DFT results

HSE06 + SOC run on K2GeF6 (P-3m1), electrons finished: Seebeck coefficient at 300 K and a carrier concentration of 1e+18 cm⁻³ = -432 μV K⁻¹, Seebeck coefficient at 300 K and a carrier concentration of 1e+19 cm⁻³ = -239 μV K⁻¹, Seebeck coefficient at 300 K and a carrier concentration of 1e+20 cm⁻³ = -83 μV K⁻¹
r²SCAN run on CoFe2Ir3 (Cmmm, No. 65) finished: maximum magnetic moment on an individual atom = 3.22 μ_B, magnetisation μ0M = 0.00 T, Fermi-level spin polarization magnitude = 0.00 %, E(lowest non-FM order) − E(FM) = -175 meV per magnetic atom
r²SCAN run on B1 NZr finished: highest lattice vibrational frequency = 508 cm-1, arithmetic mean of the phonon frequencies = 328 cm-1, Debye temp. (from avg. phonon frequency) = 629 K, largest gap in the vibrational density of states (VDOS) = 205 cm-1, zero-point energy (ZPE) = 60.9 meV/atom, mass-specific isochoric heat capacity at 298 K = 0.377 J/g·K [experiment: Debye temperature = 515 K (B1, calorimetric, computed per mole of metal atoms only, low-temperature specific heat)]
r²SCAN run on La3O12Sc5 (Ia-3d, No. 230) finished: Vzz(La) = 8.18 ×10²¹ V/m², asymmetry parameter of the electric field gradient at La = 0.80, magnitude of the La quadrupole coupling constant = 40.7 MHz, highest nuclear quadrupole resonance frequency of lanthanum = 8.13 MHz, Vzz(O) = -1.08 ×10²¹ V/m², asymmetry parameter of the electric field gradient at O = 0.83